We ran HSE06 on Li2Zn(CO3)2 (R-3) and found that its calculated band-gap energy is 5.75 eV.